First-principles data

* tetragonal Pd2AsO6 (P4_2/mnm): r2SCAN meta-GGA plasma frequency 2.50 eV, rms band velocity at the Fermi level 3.77 ×10⁵ m/s, product of electrical resistivity ρ and carrier mean free path λ 31.2 ×10⁻¹⁶ Ω m², minimum unscreened plasma frequency 1.72 eV, plasma frequency along the direction where it is highest 2.81 eV, best-axis ρλ 25.3 ×10⁻¹⁶ Ω m²
* trigonal CaBa3Ge2O6 (P-3m1): r2SCAN meta-GGA C11 144 GPa, C12 46.5 GPa, C13 38.4 GPa, C33 134 GPa, C44 37.3 GPa, C14 -6.7 GPa
* rhombohedral CaBa2C6O6N6 (R-3), point defect La(Ca), chemical potential limit: equilibrium with host decomposition phases: r2SCAN with HSE06 band edges (remark: further charges may be stable) formation energy for EF in the middle of the band gap 0.45 eV
* tetragonal CaSF (I4/mmm): HSE06 hybrid DFT theoretical minimum direct energy gap 3.14 eV, theoretical band-gap energy (incl. SOC) 3.11 eV
* orthorhombic CrSr2O4 (Pnma): r2SCAN+U Js 0.22 T
* tetragonal AgCsF3 (I4/mmm): r2SCAN meta-GGA E_form -2.08 eV/atom
* orthorhombic In2AuAgTe4 (Fmm2): DFT (PBEsol) conduction-band effective mass 0.20 m₀
* orthorhombic AlMnCa2Se5 (Cmc2_1): r2SCAN meta-GGA bulk elastic modulus 44 GPa
* sarcopside-type Co3P2O8 (P2_1/c): r2SCAN+U shifted to the HSE06 gap static refractive index n(0) 1.74, clamped-ion dielectric permittivity ε(∞) 3.03, refractive index at 589 nm 1.76, birefringence Δn at long wavelengths 0.052, optical birefringence at 589 nm 0.055, Abbe coefficient 52
* monoclinic CuPtSr2 (P2_1/m): r2SCAN meta-GGA unscreened free-electron (Drude) plasma energy 3.49 eV, minimum unscreened plasma energy over polarizations 2.56 eV, position of the lowest plasmon resonance 6.58 eV, plasmonic figure of merit −ε′/ε″ at 633 nm 0.12, αs (opaque sample) 51 %, T_vis of a 10 nm film 39 %
* rhombohedral Ag2KPCl6 (R3), biaxially strained by +1% in the (0001) plane: r2SCAN meta-GGA conduction-band effective mass 1.71 m₀
* orthorhombic NbLa3O7 (Cmcm): r2SCAN+D3(BJ)-ATM E_form -3.61 eV/atom
* trigonal ScLaTeO6 (P-31c): r2SCAN meta-GGA conduction-band effective mass 1.10 m₀
* Ba3MnTi2O9 (P63mc): r2SCAN+U (remark: without LO-TO splitting) highest phonon wavenumber at q = 0 (without LO–TO splitting) 774 cm^-1
* monoclinic EuLaI4 (C2/c), calculated at 600 K: r2SCAN+rVV10 frequency at 50% cumulative lattice thermal conductivity 26 cm^-1, frequency at 90% cumulative lattice thermal conductivity 80 cm^-1
* monoclinic LiNaH4O2BrI (Pm), pressurized to 4 GPa: DFT-LDA theoretical minimum vertical band gap 4.082 eV
* monoclinic Np3LaSr2N8 (Cm): r2SCAN meta-GGA spin contribution to the total magnetic moment with SOC 1.75 μB per formula unit
* cubic TaYbBa2O6 (Fm-3m): B3LYP (remark: of the electrons alone, at long wavelengths) index of refraction (n) 2.02, Δn 0.000
* (110) cubic BiNa2KTe3 surface (P2_13): r2SCAN meta-GGA E_surf 0.23 J/m²
* orthorhombic GaMnCa2Se5 (Cmc2_1): r2SCAN meta-GGA site-projected magnetic moment of Mn 4.00 μB
* Ba3As2Sb (P-62m): HSE06 hybrid DFT theoretical minimum vertical band gap 1.072 eV
* tetragonal AgIrLa2C (P4/mmm): r2SCAN meta-GGA 4d-projected electron count per Ag site in the occupied bands 9.8, barycentre of the filled part of the Ag 4d band referenced to the Fermi energy -5.13 eV, 2p-projected electron count per C site in the occupied bands 3.2, barycentre of the filled part of the C 2p band referenced to the Fermi energy -3.70 eV
* rhombohedral Zn15Ag2Ca2 (R-3m): r2SCAN meta-GGA ε2^inter(0.5 eV) 112, ε2^inter(0.75 eV) 74, ε2^inter(1 eV) 54, ε2^inter(1.25 eV) 37, ε2^inter(1.5 eV) 28, ε2^inter(2 eV) 20
* cubic Cu6MgCa12 (Im-3): r2SCAN meta-GGA small-sphere absorption in water over the 400–700 nm range 51 μm²/μm³, small-sphere absorption in water over the 700–1350 nm range 5.7 μm²/μm³
* orthorhombic In2Pt3La (Pnma): r2SCAN meta-GGA Fermi-level density of states 0.34 per eV per atom
* trigonal ZnMg5O6 (P-3m1): PET-OMAD-S (machine-learned potential) V/N 9.4 Å³ per atom
* Fm-3m DyH2(111) on Fm-3m SrO(100): r2SCAN+rVV10 (remark: this method failed a lab check: work of separation) ideal work of separation 0.501 J/m²
* ScHfZr6 (Amm2): r2SCAN meta-GGA theoretical band-gap energy (incl. SOC) 0.00 eV
* GaN(000-1)–ZrSi2 interface: r2SCAN with HSE06 band edges (remark: this method failed its lab check) barrier height ΦBn 0.64 eV, barrier height ΦBp 2.51 eV
* rhombohedral ZnMg3Sr2 (R-3m): r2SCAN meta-GGA plasma frequency 4.49 eV, rms band velocity at the Fermi level 5.35 ×10⁵ m/s, product of electrical resistivity ρ and carrier mean free path λ 14.7 ×10⁻¹⁶ Ω m², minimum unscreened plasma frequency 4.46 eV, plasma frequency along the direction where it is highest 4.56 eV, best-axis ρλ 14.5 ×10⁻¹⁶ Ω m²
* orthorhombic UPbO4 (Pbcm): r2SCAN meta-GGA 5f-projected electron count per U site in the occupied bands 2.5, DOS-weighted average of E − E_VBM over occupied U 5f states -2.34 eV, 2p-projected electron count per O site in the occupied bands 4.6, DOS-weighted average of E − E_VBM over occupied O 2p states -2.67 eV
* NiPtO3 (R-3): r2SCAN+U D_calc 9.47 g/cm³, E_compound − E_competing phases 10 meV/atom